Computed values

## CsAc(SO4)2 (space group P21/m)
DFT (r2SCAN) results
energy above the hull (EAH): 0.0 meV atom⁻¹
E_coh: 5.05 eV/atom
D_calc: 4.62 g/cm3
DFT+SOC formation energy: -2.310 eV/atom

## PtAu (space group P4/nmm), periodic 2/2 multilayer
DFT (r2SCAN) results
phonon-limited in-plane resistivity ρ_ab at 300 K: 9.866 micro-ohm cm
300 K lattice-scattering resistivity along c: 12.60 micro-ohm cm
λ_ep: 0.387
electronic mean free path at T = 300 K: 11.52 nm
experimental value: Au0.5Pt0.5 (alloy): resistivity 43.5 μΩ cm (quenched single-phase solid solution, approximate maximum near 50% Au)

## Y5Au4Al (space group P4/mmm)
DFT (PBEsol) results
remark: without LO-TO splitting
highest phonon wavenumber at q = 0 (without LO–TO splitting): 233 cm⁻¹

## LiS8 (space group P-1)
r2SCAN+D3(BJ) results
lowest zone-center optical phonon frequency (negative if imaginary): -53.47 cm⁻¹

## Cu2Ga2TeS3 (space group C2)
DFT (r2SCAN) results
V/N: 20.6 Å3/atom

## wurtzite GaSb (space group P63mc)
r2SCAN+rVV10 and r2SCAN results
maximum longitudinal piezoelectric modulus e: 0.29 C/m2
longitudinal d_max: 2.7 pC/N
largest shear piezoelectric modulus d: 3.4 pC/N
hydrostatic d coefficient magnitude: 0.5 pC/N
maximum g_33 over all directions: 19.6 mV m/N
maximum thickness-mode electromechanical coupling coefficient k_t²: 0.5 %

## ML gallium selenide/PtTe interface
r2SCAN+rVV10 results
work of separation without relaxation: 0.266 J/m²
equilibrium interlayer distance d_eq: 3.56 Å
contact work function: 4.74 eV
ΔE_vac on adding the sheet: -0.0921 eV

## Fr3AuCl2 (space group Immm)
r2SCAN+rVV10 results
energy above the hull (EAH): 70 meV atom⁻¹
D_calc: 5.76 g/cm3
DFT+SOC formation energy: -1.518 eV/atom

## DyBi2O4Br (space group P4/mmm)
DFT (r2SCAN) results
u_rms,∥c(Br, 298 K): 0.129 Å
298 K rms displacement ⟨u_⊥c²⟩^(1/2) of bromine atoms: 0.117 Å

## ferroelectric orthorhombic HfO2, defect pair of a Si-for-Hf substitution and a vacant Hf site
hybrid DFT (HSE06) results
remark: the host may rearrange around Si_Hf–v_Hf(0); the host may rearrange around Si_Hf–v_Hf(-2)
(0/2-) defect level above the top of the valence band: 1.76 eV
(0/2-) defect level below the bottom of the conduction band: 4.32 eV

## SrPdSn3 (space group I4mm)
DFT (r2SCAN) results
L* value: 80
a*: 0.00
color parameter b*: -2
CIELAB chroma: 2

## Ba2Cu2CoAmO7 (space group Pmm2)
r2SCAN+U results
average QTAIM atomic volume of Ba: 22.2 Å3
average QTAIM atomic volume of Cu: 9.7 Å3
average QTAIM atomic volume of Co: 12.4 Å3
average QTAIM atomic volume of Am: 15.7 Å3
average QTAIM atomic volume of O: 12.2 Å3

## ScAgAuIn (space group F-43m)
DFT (r2SCAN) results
unscreened Drude plasma energy: 4.91 eV
lowest plasmon energy: 11.50 eV
Q_LSP (−ε′/ε″) at 633 nm: 0.38
percentage of solar radiation absorbed by an opaque slab: 43 %
visible light transmittance of a 10 nm film: 28 %
absorptive part ε_2 of the interband dielectric function averaged from 800 to 2500 nm: 23

## Sn3Si5 (space group R3m), same cell size and shape as Ge3Si5
hybrid DFT (HSE06) results
theoretical band gap: 0.00 eV

## LiScNiSi (space group F-43m)
DFT (PBEsol) results
average electron effective mass: 0.93 m0

## β-AlIn0.25Ga0.75O3/β-AlGaO3 heterojunction, pseudomorphic on β-AlIn0.25Ga0.75O3(001)
a dielectric-dependent hybrid+SOC results
conduction band offset (second layer relative to the first layer): 0.399 eV
theoretical band gap of the first layer: 5.753 eV
theoretical band gap of the second layer: 6.111 eV

## SrAl2Te4 (space group I422)
r2SCAN+rVV10 and r2SCAN results
maximum thickness-shear-mode (TSM) coupling coefficient k²: 0.1 %
maximum e_31,f of a clamped film: 0.08 C/m2
maximum harvesting FOM (e_31,f)²/(ε_0ε_r): 0.07 GPa

## Cd3Zn2Se2Te3 (space group Imm2), +2% biaxial strain in the (010) plane
hybrid DFT (HSE06) results
lowest zone-center optical phonon frequency (negative if imaginary): 32.64 cm⁻¹

## ZnSnAs2 (space group P-4m2), at 600 K
r2SCAN+rVV10 results
cubic anharmonic force as a percentage of the harmonic force at classical thermal displacements: 24
four-phonon scattering as a percentage of all scattering of heat-carrying phonons: 22
percentage of lattice thermal conductivity from wave-like tunnelling: 1

## MgAgZn2 (space group I-4m2), (100) surface, 4.1-Å-thick slab
HISS results
theoretical band gap: 0.00 eV

## In36ReTe17Se18 (space group P3m1)
r2SCAN+rVV10 results
D_calc: 5.76 g/cm3
decomposition energy ΔE_d (compound minus competing phases): 87 meV atom⁻¹
E_coh: 3.15 eV/atom
DOS at E_F: 0.00 per eV per atom

## C6H5O4N3 (space group P21/c)
r2SCAN+rVV10 results
D_calc: 1.77 g/cm3
decomposition energy ΔE_d (compound minus competing phases): 513 meV atom⁻¹
E_coh: 4.80 eV/atom

## AgAuF4 (space group I4/mcm)
DFT (r2SCAN) results
frequency of the strongest IR mode: 544 cm⁻¹
absolute infrared intensity of the most intense band: 389 km/mol
IR intensity summed over all modes: 885 km/mol
maximum polar LO phonon wavenumber: 592 cm⁻¹

## FrY5Te8 (space group C2/m)
r2SCAN+rVV10 results
energy above the hull (EAH): 3 meV atom⁻¹
D_calc: 5.45 g/cm3
DFT+SOC formation energy: -1.671 eV/atom

## Sr2Mg(BO3)2 (space group C2/m), valence-band holes
r2SCAN+SOC results
maximum S²σ/τ at 300 K: 14 ×10¹⁰ W/(m K² s)
maximum S²σ/τ at 600 K: 32 ×10¹⁰ W/(m K² s)
maximum S²σ/τ at 900 K: 43 ×10¹⁰ W/(m K² s)

## C3H12N12O3 (space group P-1)
r2SCAN+rVV10 results
energy above the hull (EAH): 450 meV atom⁻¹
E_coh: 3.93 eV/atom
D_calc: 1.71 g/cm3

## C14H18N2O (space group P-1)
r2SCAN+rVV10 results
energy separation between the two highest valence bands: 0.12 eV

## YMoN3 (space group Ama2), (100) surface, 5.6-Å-thick slab
DFT (PBEsol) results
surface electron affinity: 3.10 eV

## Cs3NiH5 (space group P4/mbm)
DFT (r2SCAN) results
EFG V_zz (Ni): 0.67 ×10²¹ V/m²
Ni quadrupolar asymmetry parameter η_Q: 0.28
magnitude of the Ni quadrupole coupling constant: 2.63 MHz
max. NQR freq. (Ni): 1.33 MHz

## Sc3Al5 (space group Cmcm)
DFT (r2SCAN) results
D_calc: 3.00 g/cm3

## Na3HF2 (space group Immm), -1.6% uniaxial strain along [001]
DFT (PBEsol) results
lowest zone-center optical phonon frequency (negative if imaginary): 154.9 cm⁻¹
ε_∞ (isotropic average): 2.232
polarization-averaged long-wavelength refractive index: 1.494

## Fe2InSnO6 (space group P1)
r2SCAN+U results
energy above the hull (EAH): 39 meV atom⁻¹
D_calc: 6.37 g/cm3
DFT+SOC formation energy: -1.754 eV/atom